Simulation summary

compound	space group	theory	result
Ta$_{3}$MoAl$_{2}$C$_{2}$	P3m1, trigonal	PET-OMAD-S (machine-learned potential)	unit cell volume 111.0 Å³; number of atoms in the cell 8
CsTa₂O₂	I4/mmm, #139	r2SCAN	unit cell volume (Z = 2) 186.7 Å³; volume per atom 18.67 Å³
LuCoGe$_{3}$	Cmmm, orthorhombic	r2SCAN	unit cell volume 346.0 Å³; number of formula units Z 4
GdHf$_{3}$Ti$_{8}$O$_{23}$F	P1, triclinic	r2SCANh	unit cell volume 419.4 Å³; number of formula units Z 1
KFeSe$_{2}$	C2/c, monoclinic	r2SCAN	unit cell volume 450.4 Å³; number of formula units Z 4
CaCu$_{2}$O$_{3}$	Pmmn, orthorhombic	PBEsol	unit cell volume 145.0 Å³; number of formula units Z 2; volume per atom 12.08 Å³
CdZn$_{4}$Se$_{4}$Te	Imm2, orthorhombic	PBEsol	unit cell volume 489.5 Å³; number of formula units Z 2
La2AlSe	Cmcm	r2SCAN+rVV10	unit cell volume (16 atoms) 467.5 Å³; volume per atom 29.22 Å³
Sn5Si7	P3m1	GFN1-xTB (tight binding)	unit cell volume 312.4 Å³; number of atoms in the cell 12
Rb$_{3}$CrH$_{6}$	Fm$\bar{3}$m, cubic	r2SCAN	unit cell volume 688.3 Å³; number of atoms in the cell 40
Be2CdZnS4	P3m1	GAM	unit cell volume 153.0 Å³; number of formula units Z 1
Cu$_{2}$FeH$_{6}$	Fm$\bar{3}$m, cubic	PBEsol	unit cell volume 215.0 Å³; number of atoms in the cell 36
Y6CoV5O24	F222	r2SCAN+U	unit cell volume 1915 Å³; number of atoms in the cell 144; volume per atom 13.30 Å³
Sr5Se2S2Te	Cm	PET-MAD-S 1.6 (machine-learned potential)	unit cell volume 615.9 Å³; number of formula units Z 2; volume per atom 30.79 Å³
ZrVSb	I4/mmm, tetragonal	r2SCAN+D3(BJ)-ATM	unit cell volume (12 atoms) 231.4 Å³
BeZn4Te5	I-4	SevenNet-l3i5 (machine-learned potential)	unit cell volume (20 atoms) 564.9 Å³
RhRu$_{2}$Al$_{3}$	P$\bar{3}$m1, trigonal	SevenNet-l3i5 (machine-learned potential)	unit cell volume 80.97 Å³; number of atoms in the cell 6
CdHg$_{5}$Se$_{6}$	C2, monoclinic	PET-OMat-S (machine-learned potential)	unit cell volume 687.0 Å³; number of atoms in the cell 24
Cd$_{7}$Sb$_{2}$Te$_{4}$	C2/c, monoclinic	r2SCAN+rVV10	unit cell volume (Z = 4) 1706 Å³
LaNiGa2Ge	Imm2	r2SCAN	unit cell volume (10 atoms) 184.5 Å³
Pd$_{2}$Ge	I4/mmm, tetragonal	LDA	unit cell volume 94.68 Å³; number of atoms in the cell 6; volume per atom 15.78 Å³
ScInN2	I41/amd	PBEsol	unit cell volume 189.8 Å³; number of formula units Z 4; volume per atom 11.86 Å³
rock-salt thallium bromide	Fm$\bar{3}$m, cubic	AM05	unit cell volume (8 atoms) 289.1 Å³; volume per atom 36.14 Å³
CdZn$_{3}$Se$_{4}$	Pmm2, orthorhombic	SevenNet-0 (machine-learned potential)	unit cell volume 200.8 Å³; number of atoms in the cell 8